Calculated properties

Crystal; Symmetry; Case; Method; Result
Al7P2As3N2; R3m; -; r2SCAN; "density ρ 3.252 g/cm^3; average nearest-neighbor distance 2.193 Å; lattice parameter along the a axis 3.720 Å; unit-cell parameter c 64.37 Å; mean N-site bond distance (CN = 4) 2.124 Å"
Sr3Ga3NbSi2O14; P321; -; r2SCAN; computed minimum direct energy gap 4.30 eV
V6Fe12Ga5Ge; Pmmm; (010) surface; r2SCAN; surface energy σ 2.1 J m⁻²
ZnGa2Te4(100) with a Pt(100) overlayer; -; -; r2SCAN+rVV10; "minimum interfacial distance 2.41 Å; interfacial dipole energy 0.34 eV"
CuAuO; Cmcm; -; HSE06; computed VBM–CBM gap 1.2 eV
YbClF; P4/nmm; conduction-band electrons; HSE06 + spin-orbit coupling; "maximum PF/τ at 300 K 3.2 ×10¹⁰ W/(m K² s); maximum PF/τ at 600 K 12 ×10¹⁰ W/(m K² s); maximum PF/τ at 900 K 24 ×10¹⁰ W/(m K² s)"
K2TiO6H6; R-3; -; r2SCAN+rVV10; volume 11 A^3/atom
PtNa2S2; Immm; -; PBEsol; volume 20 A^3/atom